With DFT (r2SCAN), we obtain for BaNiBiO6 (space group P312) (remark: without LO-TO splitting) a top optical phonon of 600 cm-1.
Calculations on arsenic pentachloride (AsCl5) (space group No. 194) with rev-vdW-DF2 (remark: without LO-TO splitting) yield a top optical phonon of 381 cm-1.
With DFT (PBEsol), we obtain for Cd5HgSe3Te3 (space group P3m1) (remark: without LO-TO splitting) a top optical phonon of 188 cm-1.
Calculations on K5PS (space group No. 123) with DFT (PBEsol) (remark: without LO-TO splitting) yield a top optical phonon of 180 cm-1.
With DFT (r2SCAN), we obtain for the nickel boride NiB2 (space group No. 194) (remark: without LO-TO splitting) a top optical phonon of 664 cm-1.
With DFT (r2SCAN), we obtain for the zirconium lead oxide Zr5Pb3O (space group No. 193) (remark: without LO-TO splitting) a top optical phonon of 335 cm-1.
Calculations on the barium indium nitride BaInN (space group No. 129) with DFT (r2SCAN) (remark: without LO-TO splitting) yield a top optical phonon of 573 cm-1.
Calculations on the indium aluminum sulfide InAl2S3 (space group No. 12) with rVV10 (remark: without LO-TO splitting) yield a top optical phonon of 460 cm-1.
Calculations on ordered Hf0.5Ti0.5Te2 (space group No. 10) (at a pressure of 6 GPa) with rVV10 (remark: without LO-TO splitting) yield a top optical phonon of 260 cm-1.
With DFT (r2SCAN), we obtain for the magnesium mercury zinc telluride MgHgZn2Te4 (space group No. 156) (remark: without LO-TO splitting) a top optical phonon of 273 cm-1.
With DFT (r2SCAN), we obtain for the barium aluminum gallium selenide BaAlGaSe4 (space group No. 40) (uniaxially strained by -1.5% along [001]) (remark: without LO-TO splitting) a top optical phonon of 397 cm-1.
With MACE-MPA-0 (machine-learned potential), we obtain for BaTiP2O8 (space group No. 164) (remark: without LO-TO splitting) a top optical phonon of 1129 cm-1.
Calculations on the calcium scandium niobium oxide Ca2ScNbO6 (space group No. 148) (lattice fixed to that of Sr2ScNbO6) with DFT (PBEsol) (remark: without LO-TO splitting) yield a top optical phonon of 749 cm-1.
With r2SCAN+rVV10, we obtain for dicesium cadmium tetrabromide (Cs2CdBr4) (space group No. 62) (remark: without LO-TO splitting) a top optical phonon of 203 cm-1.
With PET-MAD-S 1.6 (machine-learned potential), we obtain for Zr4CN3 (space group R-3m) (remark: without LO-TO splitting) a top optical phonon of 560 cm-1.
With DFT (r2SCAN), we obtain for the magnesium mercury zinc oxide Mg2HgZn2O5 (space group No. 160) (at a pressure of 3 GPa) (remark: without LO-TO splitting) a top optical phonon of 637 cm-1.